Computed values

Task: estimate the MS-PBEl result for Cl replacing O (site 4 of 6) in RuLaCa2O6 (space group Pc) (1 in 24) (remark: not the ground state).
Answer: net spin magnetic moment per cell 11 μB and highest spin magnetic moment among all atomic sites 2.026 μB

Q: What does r2SCAN+rVV10 give for CsErS<sub>2</sub> (space group R-3m) (calculated at 300 K)?
A: The lattice thermal conductivity is 4.2 W/m-K, the isotope-pure lattice thermal conductivity (LTC) is 4.2 W/m-K, the κ<sub>lat</sub> (grain size 100 nm) is 2.9 W/m-K, the thermal diffusivity due to phonons is 3.0 mm²/s, the volumetric heat capacity at constant volume is 1.40 MJ/(m³ K) and the heat-capacity-weighted anharmonic phonon linewidth as a percentage of frequency is 1.7.

Task: estimate the HSE06 result for Na<sub>2</sub>Ca<sub>2</sub>IrO<sub>6</sub> (space group C2/m).
Answer: calculated direct band gap 2.41 eV

Q: What does PBEsol give for K<sub>2</sub>HfH<sub>6</sub> (space group P-62m) (+1.5% biaxial strain parallel to (0001))?
A: The ε<sub>s</sub> is 7.4.

Task: estimate the r2SCAN result for ScRh<sub>2</sub>Al (space group Fm-3m).
Answer: DOS at the Fermi level 0.12 per eV per atom

Task: estimate the HSE12s result for chalcopyrite ZnSiP<sub>2</sub> (space group I-42d) (uniaxial strain ∥ [110]: -3%, transverse dimensions constant).
Answer: calculated lowest direct bandgap 1.897 eV, energy relative to the unstrained structure 10.02 meV atom⁻¹ and uniaxial tensile stress (negative in compression) -5.742 GPa
In the lab, unstrained ZnSiP2 (chalcopyrite, I-42d) shows a smallest direct gap of 2.96 eV (298 K, at Gamma).

Task: estimate the r2SCAN result for V<sub>6</sub>MnIn (space group Pm-3) (remark: metallic, and in good metals electrons carry most of the heat).
Answer: ratio of bulk modulus to shear modulus 1.81, longitudinal sound velocity 6.23 km s⁻¹, transverse speed of sound 3.51 km s⁻¹, average sound velocity 3.91 km s⁻¹, θ<sub>Debye</sub> 481 K and minimum phonon thermal conductivity 1.3 W/m-K

Task: estimate the r2SCAN+SOC result for Sc<sub>2</sub>InS (space group R3m).
Answer: E<sub>f</sub> -1.31 eV atom⁻¹

Task: estimate the r2SCAN+rVV10 result for RbTl<sub>2</sub>BiBr<sub>6</sub> (space group R3).
Answer: Rb 4p orbital occupancy per atom 6.0, barycentre of the filled part of the Rb 4p band referenced to the valence band edge E<sub>v</sub> -9.43 eV, Tl 6s orbital occupancy per atom 2.0, barycentre of the filled part of the Tl 6s band referenced to the valence band edge E<sub>v</sub> -3.26 eV, Tl 6p orbital occupancy per atom 0.8 and Bi 6s orbital occupancy per atom 2.0

Q: What does r2SCAN give for YAg<sub>8</sub> (space group I4/mmm)?
A: The E<sub>f</sub> is -0.05 eV atom⁻¹.

Q: What does PBEsol give for InCrO<sub>2</sub> (space group C2/m) (-1.5% biaxial strain parallel to (010))?
A: The DOS within ~0.4 eV of E<sub>F</sub> is 0.201 states/eV per atom, the highest spin magnetic moment among all atomic sites is 2.650 μB, the energy relative to the unstrained structure is 5.947 meV atom⁻¹ and the average in-plane stress (σ<sub>xx</sub> + σ<sub>yy</sub>)/2 (tensile > 0) is -5.143 GPa.

Task: estimate the r2SCAN result for Mg<sub>17</sub>AgAl<sub>11</sub> (space group Cm).
Answer: Fermi-level DOS projected onto Ag 4d orbitals (per eV per Ag atom) 0.043 and Fermi-level DOS projected onto Al 3p orbitals (per eV per Al atom) 0.31

Task: estimate the r2SCAN+rVV10 result for Tl<sub>3</sub>PbPu<sub>2</sub>S<sub>6</sub> (space group C2/m).
Answer: E<sub>f</sub> -1.21 eV atom⁻¹

Task: estimate the r2SCAN result for Nb<sub>2</sub>PtAl (space group P4/mmm).
Answer: Drude plasma energy ħΩ_p 5.93 eV, rms band velocity at the Fermi level 5.78 ×10⁵ m/s, interconnect figure of merit ρλ 8.75 ×10⁻¹⁶ Ω m², minimum unscreened plasma frequency 5.03 eV, maximum plasma energy ħω_p 6.33 eV and figure of merit ρλ along the optimal transport axis 7.60 ×10⁻¹⁶ Ω m²

Q: What does r2SCAN give for a (010) slab of Cs<sub>2</sub>Se (t ≈ 10 Å, outermost Cs atoms replaced with K)?
A: The electron affinity is 1.14 eV.

Q: What does PBEsol give for SnSiO4 (space group P312) (-1.5% biaxial strain in the (0001) plane) (remark: doubtful: the cell's symmetry or starting geometry may have kept it from a lower structure)?
A: The calculated lowest direct bandgap is 1.833 eV.

Task: estimate the PET-OMat-S (machine-learned potential) result for Al<sub>2</sub>TeSe<sub>4</sub> (space group I4/m) (pressure: 0.5 GPa).
Answer: lattice thermal conductivity at 300 K, averaged over x, y and z 4.758 W/m-K, κ<sub>L</sub> (⊥ c, 300 K) 4.199 W/m-K, lattice thermal conductivity κ<sub>L</sub> along c at 300 K 5.875 W/m-K and direction-averaged lattice contribution to the thermal conductivity at 300 K with every element isotopically pure 4.879 W/m-K

Q: What does HSE06 give for Rb<sub>2</sub>HgCl<sub>2</sub>F<sub>2</sub> (space group I4/mmm)?
A: The calculated direct band gap is 4.72 eV, the calculated energy gap including spin-orbit interaction is 3.56 eV and the calculated smallest same-k valence-to-conduction gap with SOC is 4.69 eV.

Task: estimate the r2SCAN result for SnW2O8 (space group P2/c) (at 600 K).
Answer: lattice thermal conductivity κ<sub>L</sub> of an individual 100 nm crystallite along the a axis 3.4 W/m-K, intragrain lattice thermal conductivity along b for a grain size of 100 nm 2.6 W/m-K and κ<sub>L</sub> ∥ c (within one 100 nm grain) 3.5 W/m-K

Q: What does HSE06 give for Be<sub>2</sub>SeS (space group P-4m2)?
A: The electronic part of the relative permittivity (ε<sub>el</sub>) is 5.24, the refraction index is 2.29, the birefringence δ is 0.002, the sub-bandgap reflectance is 0.154 and the clamped-ion polarisability is 8.82 Å³ per formula unit.

Task: estimate the PET-OMat-S (machine-learned potential) result for ZrTl<sub>2</sub> (space group I4<sub>1</sub>/amd).
Answer: E<sub>f</sub> 0.00 eV atom⁻¹

Q: What does r2SCAN give for Ag<sub>3</sub>Ga<sub>2</sub>Al<sub>4</sub> (space group P-3m1)?
A: The E<sub>f</sub> is 0.00 eV atom⁻¹.

Task: estimate the r2SCAN result for Mg(BH4)2 (space group F222).
Answer: convex hull distance ΔE<sub>hull</sub> 0.0 meV atom⁻¹, cohesive energy 3.23 eV atom⁻¹ and crystal density 0.54 g/cm^3
When Mg(BH4)2 (γ, Ia-3d) is measured, the density is 0.55 g/cm³.

Q: What does r2SCAN+U give for Ba<sub>2</sub>LaCu<sub>2</sub>NbO<sub>8</sub> (space group I4/mcm)?
A: The V<sub>zz</sub>(Nb) is -10.2 ×10²¹ V/m², the asymmetry parameter of the electric field gradient at Nb is 0.00, the magnitude of e²qQ/h at the Nb site is 78.8 MHz and the Nb NQR frequency ν<sub>NQR</sub> (highest line) is 13.1 MHz.